First-principles data

## CrIn₂SbO₈ (space group #65)
r2SCAN+U results
average chromium spin moment with its induced spin polarisation included: 1 Bohr magnetons